Computed values

Within r²SCAN, YNi₄Ga in Cmmm, #65 is found to have a reflectivity (450 nm) of 56 %, a reflectivity (550 nm) of 63 %, a reflectivity (633 nm) of 63 % and a reflectivity (650 nm) of 63 %. Mg3Rh2Ga in Fd-3m was studied in r²SCAN, where its reflectivity (450 nm) equals 60 %, its reflectivity (550 nm) equals 54 %, its reflectivity (633 nm) equals 56 % and its reflectivity (650 nm) equals 56 %.